{"compound": "half-Heusler titanium nickel tin", "method": "DFT-HSE06", "lattice thermal conductivity κa at 300 K (Boltzmann transport, HSE06 hybrid functional) [W m⁻¹ K⁻¹]": 17.89, "κL along b at 300 K (BTE, HSE06) [W m⁻¹ K⁻¹]": 17.89, "BTE-predicted c-direction phonon thermal conductivity κph at 300 K in HSE06 [W m⁻¹ K⁻¹]": 17.89, "phonon mean free path at 50% cumulative lattice thermal conductivity at 300 K (BTE, HSE06) [nm]": 112.2, "direction-averaged LTC in the isotopically pure limit at 300 K (phonon BTE at the HSE06 level) [W m⁻¹ K⁻¹]": 18.89, "Γ_4ph/Γ_total of heat-carrying modes (300 K, BTE, HSE06) [%]": 3.0, "measured": "thermal conductivity 8 W/(m K) (half-Heusler, polycrystal, 298 K, approximate, total, arc melted and annealed, steady state), thermal conductivity 9 W/(m K) (half-Heusler, polycrystal, 298 K, approximate, total)"}
{"compound": "Ba2Sn3O8", "space_group": "P6_3mc", "method": "DFT-HSE06", "lattice thermal conductivity κa at 300 K (Boltzmann transport, HSE06 hybrid functional) [W m⁻¹ K⁻¹]": 3.96, "κL along b at 300 K (BTE, HSE06) [W m⁻¹ K⁻¹]": 3.96, "BTE-predicted c-direction phonon thermal conductivity κph at 300 K in HSE06 [W m⁻¹ K⁻¹]": 2.93, "phonon mean free path at 50% cumulative lattice thermal conductivity at 300 K (BTE, HSE06) [nm]": 31.6, "direction-averaged LTC in the isotopically pure limit at 300 K (phonon BTE at the HSE06 level) [W m⁻¹ K⁻¹]": 3.65, "Γ_4ph/Γ_total of heat-carrying modes (300 K, BTE, HSE06) [%]": 3.0}
{"compound": "chalcopyrite CdSiAs2", "space_group": "I-42d", "method": "DFT-HSE06", "lattice thermal conductivity κa at 300 K (Boltzmann transport, HSE06 hybrid functional) [W m⁻¹ K⁻¹]": 8.71, "κL along b at 300 K (BTE, HSE06) [W m⁻¹ K⁻¹]": 8.71, "BTE-predicted c-direction phonon thermal conductivity κph at 300 K in HSE06 [W m⁻¹ K⁻¹]": 7.93, "phonon mean free path at 50% cumulative lattice thermal conductivity at 300 K (BTE, HSE06) [nm]": 270.7, "direction-averaged LTC in the isotopically pure limit at 300 K (phonon BTE at the HSE06 level) [W m⁻¹ K⁻¹]": 8.57, "Γ_4ph/Γ_total of heat-carrying modes (300 K, BTE, HSE06) [%]": 13.1}
{"compound": "Cd3BeS4", "space_group": "I-42m", "method": "DFT-HSE06", "lattice thermal conductivity κa at 300 K (Boltzmann transport, HSE06 hybrid functional) [W m⁻¹ K⁻¹]": 7.64, "κL along b at 300 K (BTE, HSE06) [W m⁻¹ K⁻¹]": 7.64, "BTE-predicted c-direction phonon thermal conductivity κph at 300 K in HSE06 [W m⁻¹ K⁻¹]": 7.02, "phonon mean free path at 50% cumulative lattice thermal conductivity at 300 K (BTE, HSE06) [nm]": 170.6, "direction-averaged LTC in the isotopically pure limit at 300 K (phonon BTE at the HSE06 level) [W m⁻¹ K⁻¹]": 7.66, "Γ_4ph/Γ_total of heat-carrying modes (300 K, BTE, HSE06) [%]": 12.3}